inverse spinel NiFe₂O₄ (Imma)
functional: HSE06+D3
remark: D3 may have made this false
spin moment of Ni: 1.66 μB
spin moment of Fe: 3.98 μB
experiment: NiFe2O4 (Fd-3m): ordered moment = 2.22 μB (for Ni, octahedral site, neutron diffraction); NiFe2O4 (inverse spinel, Fd-3m): ordered moment = 4.73 μB (for Fe, octahedral B site, neutron diffraction)